C$_{13}$H$_9$ClOS in P2$_1$ by r2SCAN+rVV10 => elastic constant (C46) 2.0 GPa
HfZr2NiPd3As4 in Pm by DFT-r2SCAN => elastic constant (C11) 181 GPa, elastic constant (C12) 102 GPa, elastic constant (C13) 91.1 GPa, elastic constant (C22) 212 GPa, elastic constant (C23) 110 GPa, elastic constant (C33) 239 GPa
Cu3GaAl2Se6 in C2 by DFT-r2SCAN => elastic constant (C44) 43.6 GPa, elastic constant (C55) 20.4 GPa, elastic constant (C66) 43.6 GPa, elastic constant (C15) -0.1 GPa, elastic constant (C25) 0.0 GPa, elastic constant (C35) 0.1 GPa
LaMoN$_2$ in P4/mmm by DFT-r2SCAN => elastic constant (C11) 522 GPa, elastic constant (C12) 159 GPa, elastic constant (C13) 85.5 GPa, elastic constant (C33) 211 GPa, elastic constant (C44) 88.3 GPa, elastic constant (C66) 148 GPa
ScHf$_2$NbN$_4$ in P2/m by DFT-r2SCAN => elastic constant (C44) 198 GPa, elastic constant (C55) 196 GPa, elastic constant (C66) 163 GPa, elastic constant (C15) -47.5 GPa, elastic constant (C25) 44.0 GPa, elastic constant (C35) 1.7 GPa
moganite-type AlPO$_4$ in P2/c by DFT-r2SCAN => elastic constant (C11) 85.1 GPa, elastic constant (C12) 4.7 GPa, elastic constant (C13) 7.7 GPa, elastic constant (C22) 54.2 GPa, elastic constant (C23) -1.3 GPa, elastic constant (C33) 55.7 GPa
MgAs$_2$Se$_4$ in C2/m by DFT-r2SCAN => elastic constant (C11) 29.6 GPa, elastic constant (C12) 20.6 GPa, elastic constant (C13) 16.0 GPa, elastic constant (C22) 92.7 GPa, elastic constant (C23) 28.0 GPa, elastic constant (C33) 63.2 GPa
KFeHBP2O9 in P-1 by r2SCAN+U => elastic constant (C24) -5.5 GPa, elastic constant (C25) 6.8 GPa, elastic constant (C26) -4.3 GPa, elastic constant (C34) -20.4 GPa, elastic constant (C35) 6.6 GPa, elastic constant (C36) -6.7 GPa
Ti$_4$NbMn in C2/m by DFT-r2SCAN => elastic constant (C44) 45.0 GPa, elastic constant (C55) 51.0 GPa, elastic constant (C66) 66.0 GPa, elastic constant (C15) 3.8 GPa, elastic constant (C25) -6.4 GPa, elastic constant (C35) 0.1 GPa
Ti$_3$Ni$_7$As$_4$ in C2/m by DFT-r2SCAN => elastic constant (C11) 286 GPa, elastic constant (C12) 132 GPa, elastic constant (C13) 123 GPa, elastic constant (C22) 278 GPa, elastic constant (C23) 144 GPa, elastic constant (C33) 279 GPa
Ti$_3$BiTe in P2$_1$/m by DFT-r2SCAN => elastic constant (C46) 1.6 GPa
Ca$_3$Si$_2$P$_4$ in P2$_1$/c by DFT-r2SCAN => elastic constant (C46) 7.3 GPa
Ca8GaAl2 in C2/m by DFT-r2SCAN => elastic constant (C44) 27.8 GPa, elastic constant (C55) 12.8 GPa, elastic constant (C66) 24.7 GPa, elastic constant (C15) -6.1 GPa, elastic constant (C25) 1.4 GPa, elastic constant (C35) 1.0 GPa
Sc3MgO in Cm by DFT-r2SCAN => elastic constant (C44) 39.7 GPa, elastic constant (C55) 36.1 GPa, elastic constant (C66) 57.4 GPa, elastic constant (C15) 28.3 GPa, elastic constant (C25) -17.8 GPa, elastic constant (C35) 7.0 GPa
Na$_2$HfSi$_2$O$_7$ in P$\bar{1}$ by DFT-r2SCAN => elastic constant (C45) 9.7 GPa, elastic constant (C46) 25.0 GPa, elastic constant (C56) -19.1 GPa
Mg$_6$Zn$_5$In in P2/m by DFT-r2SCAN => elastic constant (C11) 100 GPa, elastic constant (C12) 51.2 GPa, elastic constant (C13) 13.2 GPa, elastic constant (C22) 58.0 GPa, elastic constant (C23) 52.0 GPa, elastic constant (C33) 99.5 GPa
ZnIn8Bi2 in Immm by DFT-r2SCAN => elastic constant (C11) 51.7 GPa, elastic constant (C12) 31.0 GPa, elastic constant (C13) 38.1 GPa, elastic constant (C22) 46.2 GPa, elastic constant (C23) 31.6 GPa, elastic constant (C33) 56.5 GPa
C$_8$H$_5$F in P2$_1$ by r2SCAN+rVV10 => elastic constant (C11) 25.7 GPa, elastic constant (C12) 5.8 GPa, elastic constant (C13) 5.8 GPa, elastic constant (C22) 14.6 GPa, elastic constant (C23) 10.0 GPa, elastic constant (C33) 11.4 GPa
ZrVW in Imma by DFT-r2SCAN => elastic constant (C11) 293 GPa, elastic constant (C12) 131 GPa, elastic constant (C13) 155 GPa, elastic constant (C22) 223 GPa, elastic constant (C23) 141 GPa, elastic constant (C33) 232 GPa
ZrCuGa in Imm2 by DFT-r2SCAN => elastic constant (C11) 235 GPa, elastic constant (C12) 88.4 GPa, elastic constant (C13) 78.5 GPa, elastic constant (C22) 192 GPa, elastic constant (C23) 94.2 GPa, elastic constant (C33) 240 GPa
La2SnSe4 in C2/m by r2SCAN+rVV10 => elastic constant (C46) 2.3 GPa
Y$_3$Au$_4$Ga$_2$ in C2/m by DFT-r2SCAN => elastic constant (C11) 141 GPa, elastic constant (C12) 88.6 GPa, elastic constant (C13) 69.6 GPa, elastic constant (C22) 192 GPa, elastic constant (C23) 81.8 GPa, elastic constant (C33) 139 GPa
AuAsF6 in C2/c by DFT-r2SCAN (remark: elastically unstable) => elastic constant (C44) 2.4 GPa, elastic constant (C55) 5.0 GPa, elastic constant (C66) -0.5 GPa, elastic constant (C15) -1.6 GPa, elastic constant (C25) -1.6 GPa, elastic constant (C35) -5.3 GPa
Hf8Sn in I4/mmm by DFT-r2SCAN => elastic constant (C11) 182 GPa, elastic constant (C12) 37.1 GPa, elastic constant (C13) 89.7 GPa, elastic constant (C33) 146 GPa, elastic constant (C44) 90.9 GPa, elastic constant (C66) 19.3 GPa
C$_{17}$H$_{15}$BrO in C2 by r2SCAN+rVV10 => elastic constant (C44) 5.0 GPa, elastic constant (C55) 6.2 GPa, elastic constant (C66) 3.6 GPa, elastic constant (C15) 4.3 GPa, elastic constant (C25) 0.2 GPa, elastic constant (C35) -3.3 GPa
GaSb$_3$(PO$_4$)$_6$ in R3 by DFT-r2SCAN => elastic constant (C15) -3.1 GPa
ScAuAl in Pnma by DFT-r2SCAN => elastic constant (C11) 148 GPa, elastic constant (C12) 85.5 GPa, elastic constant (C13) 73.0 GPa, elastic constant (C22) 188 GPa, elastic constant (C23) 101 GPa, elastic constant (C33) 195 GPa
Er$_3$Cu$_4$Ge$_4$ in Immm by DFT-r2SCAN => elastic constant (C11) 215 GPa, elastic constant (C12) 74.1 GPa, elastic constant (C13) 54.7 GPa, elastic constant (C22) 193 GPa, elastic constant (C23) 58.5 GPa, elastic constant (C33) 222 GPa
Tl2CeAg2Te4 in C2/m by r2SCAN+rVV10 => elastic constant (C11) 42.4 GPa, elastic constant (C12) 28.2 GPa, elastic constant (C13) 28.4 GPa, elastic constant (C22) 58.6 GPa, elastic constant (C23) 20.2 GPa, elastic constant (C33) 60.8 GPa
Mg$_2$CrSbO$_6$ in P2$_1$/m by r2SCAN+U => elastic constant (C46) -2.2 GPa
LaRhIr in Imma by DFT-r2SCAN => elastic constant (C11) 257 GPa, elastic constant (C12) 114 GPa, elastic constant (C13) 145 GPa, elastic constant (C22) 239 GPa, elastic constant (C23) 133 GPa, elastic constant (C33) 217 GPa
VSb$_4$O$_{12}$ in P1 by r2SCAN+U => elastic constant (C24) -17.5 GPa, elastic constant (C25) 2.1 GPa, elastic constant (C26) 21.8 GPa, elastic constant (C34) -18.0 GPa, elastic constant (C35) 4.2 GPa, elastic constant (C36) -16.2 GPa